formula, symmetry, theory, room-temperature resistivity [μΩ cm]
Ti5ZrC3, "C2/m, monoclinic", r2SCAN, 42
TiZr5Si4, "P4/m, tetragonal", r2SCAN, 39
Mg3Dy, "Fm-3m, cubic", r2SCAN, 14
SnPtSi, "R-3m, rhombohedral", r2SCAN, 16